Computed values

Zn2Te3O8 (C2/c), temperature: 300
functional: derived from AMSET without the carriers' screening of phonons (r2SCAN's bands fitted to HSE06's, with spin-orbit coupling), and from the phonons' Boltzmann equation (r2SCAN)
peak n-type ZT at 900 K with the lattice thermal conductivity scaled from 300 K: 0.24